Computed values

With DFT (r2SCAN), we obtain for strontium rhodium ruthenium oxide (Sr2RhRuO8) (P1) a 11 component of the elastic stiffness tensor in Voigt notation of 70.4 GPa, a 12 component of the elastic stiffness tensor in Voigt notation of 43.5 GPa, a 13 component of the elastic stiffness tensor in Voigt notation of 46.1 GPa, a 22 component of the elastic stiffness tensor in Voigt notation of 123 GPa, a 23 component of the elastic stiffness tensor in Voigt notation of 51.3 GPa and a 33 component of the elastic stiffness tensor in Voigt notation of 122 GPa.
Calculations on Ni6RhGa intermetallic (C2/m) with DFT (r2SCAN) yield a minimum nickel–gallium bond distance d_min of 2.49 angstrom, a smallest nickel–nickel separation d_min of 2.50 angstrom and a minimum nickel–rhodium bond distance d_min of 2.52 angstrom.
Calculations on Ca2SnTe4 (Pnma) with r2SCAN+rVV10 yield an electron occupation of the 5s subshell per tin atom of 1.4, a Sn 5s-band center vs. VBM (occupied states) of -7.72 eV, an electron occupation of the 5p subshell per tin atom of 2.2, an electron occupation of the 5s subshell per tellurium atom of 1.8, a Te 5s-band center vs. VBM (occupied states) of -10.30 eV and an electron occupation of the 5p subshell per tellurium atom of 4.9.
Calculations on a Ga-for-Li substitution in LiNbO3-type lithium tantalate (on 1 of 8 sublattice sites) with DFT (r2SCAN) (remark: doubtful: the moment doesn't fit the electron count, so bands are partly filled on this k-mesh) yield a net spin magnetic moment per cell of 0.741 μB and a largest local magnetic moment (spin contribution) of 0.067 μB.
Calculations on Pb2SnSTe2 (I4/mmm) with SevenNet-0 (machine-learned potential) yield a formation enthalpy of -0.38 eV per atom.
With r2SCAN+rVV10, we obtain for InPTe4 (P-42c) a volume of 37.1 Å3/atom.
With DFT (r2SCAN), we obtain for MnPdPt2 (P4/mmm) a DOS(E_F) (with SOC) of 0.64 per eV per atom.
Calculations on Pr4O4Se3 (Amm2) with DFT (r2SCAN) yield a K/G of 2.52, a longitudinal sound velocity v_L of 4.55 km s⁻¹, a transverse speed of sound of 2.32 km s⁻¹, an average sound speed v_avg of 2.60 km s⁻¹, a characteristic Debye temperature Θ of 282 K and a minimal lattice thermal conductivity (k_min) of 0.68 W/(m K).
Calculations on TiFeAl2 intermetallic (P4/mmm) with DFT (r2SCAN) yield a minimum iron–aluminum bond distance d_min of 2.62 angstrom and a smallest titanium–titanium separation d_min of 2.75 angstrom.
Calculations on a W-for-Re substitution in lithium rhenium oxide (Li5ReO6) (C2/m) with r2SCAN with HSE06 band edges yield an unpaired-electron count n_unp at a net charge of +3 of 0.00, an unpaired-electron count n_unp at a net charge of +2 of 1, an unpaired-electron count n_unp at a net charge of +1 of 0.00, an unpaired-electron count n_unp at a net charge of 0 of 1 and an unpaired-electron count n_unp at a net charge of -1 of 0.00.
With mBJ, we obtain for lithium vanadium selenide (LiVSe2) (R3m) (+0.75% biaxial strain parallel to (0001)) a directionally averaged hole effective mass (harmonic mean) of 1.429 m_0.
Calculations on interfacial Sc_Ni in NiSi(101)/Si(111) (1.95×10¹⁴/cm²) with DFT (r2SCAN) (remark: another sort of site lies lower; a lone dopant may differ; an idealized interface; this method failed its lab check) yield a segregation energy from bulk NiSi of -2.02 eV and a ΔΦ_Bn (doped − undoped) of -0.13 eV.
With DFT (r2SCAN), we obtain for Y2Al2Ge2C (I4/mmm) an average Y Bader charge of 1.67 e, an average Al Bader charge of 2.00 e, an average Ge Bader charge of -2.16 e and an average C Bader charge of -3.03 e.
With r2SCAN+rVV10, we obtain for KLiI2Br6 (P1) a DOS(E_F) (with SOC) of 0.11 per eV per atom.
With r2SCAN+rVV10, we obtain for the antifluorite magnesium silicide (110)/cubic copper tantalum selenide (110) interface a work of separation per unit area of 0.967 J m⁻², a shortest interfacial contact distance of 2.23 angstrom and an interface dipole barrier of 0.289 eV.
Calculations on rubidium potassium aluminum arsenide (RbK2AlAs2) (Ibam) with r2SCAN+rVV10 shifted to the HSE06 gap yield a refractive index n_a at 589 nm of 3.00, an index of refraction along b at a wavelength of 589 nm of 2.94 and a refractive index n in the crystallographic c direction at λ = 589 nm of 2.87.
Calculations on La2CuSn6 intermetallic (Amm2) with DFT (r2SCAN) yield a theoretical electronic band gap of 0.00 eV.
Calculations on Na2CeP2 (P-3m1) with DFT (r2SCAN) yield a valence-band hole effective mass within the ab plane of 1.6 m_0 and a hole effective mass along the c axis of 2.4 m_0.
With r2SCAN+rVV10 shifted to the HSE06 gap, we obtain for C15H12O5 (P-1) a direct absorption edge (α = 1 μm⁻¹) of 3.27 eV, a theoretical absorption onset relative to the band gap of 0.03 eV, a direct absorption edge (α = 10 μm⁻¹) of 3.30 eV, an α_direct at λ = 589 nm of 0.00 per μm and a theoretical maximum power conversion efficiency of a 0.5 μm thick solar cell from direct absorption of 2.4 %.
Calculations on Tl2UO2Cl4 (C2/m) with r2SCAN+rVV10 yield an energy above the hull (EAH) of 0.0 meV/atom, an atomization energy per atom of 4.44 eV per atom, a crystal density of 6.14 g/cm³ and a formation energy with SOC of -2.005 eV per atom.
With r2SCAN+rVV10 shifted to the HSE06 gap, we obtain for barium titanium sulfide (Ba2TiS4) (P21/c) a direct absorption edge (α = 1 μm⁻¹) of 3.28 eV, a theoretical absorption onset relative to the band gap of 0.07 eV, a direct absorption edge (α = 10 μm⁻¹) of 3.58 eV, an α_direct at λ = 589 nm of 0.00 per μm and a theoretical maximum power conversion efficiency of a 0.5 μm thick solar cell from direct absorption of 2.4 %.
With r2SCAN+rVV10 and r2SCAN, we obtain for mercury cadmium selenide (HgCd3Se4) (Pmn21) (remark: signs depend on the cell's orientation) a piezoelectric coefficient d15 of 14.4 pC/N, a piezoelectric coefficient d24 of 14.2 pC/N, a piezoelectric coefficient d31 of 4.5 pC/N, a piezoelectric coefficient d32 of 4.7 pC/N and a piezoelectric coefficient d33 of -8.3 pC/N.
Calculations on La3Pt4Cu2 intermetallic (C2/m) with DFT (r2SCAN) yield a principal EFG component V_zz at the Cu site of 7.42 ×10²¹ V/m², a η_Q(Cu) of 0.05, an unsigned quadrupole coupling constant (QCC) of Cu of 39.5 MHz and a highest nuclear quadrupole resonance frequency of copper of 19.7 MHz.
With r2SCAN+rVV10, we obtain for Ni2AsTe2 (P63/mmc) a shear modulus of 14.8 GPa, a Young's modulus (Y) of 39.8 GPa, a Poisson ratio of 0.34, a crystal density of 7.47 g/cm³, a bulk modulus B of 24.8 GPa and a universal anisotropy index A^U of 3.1.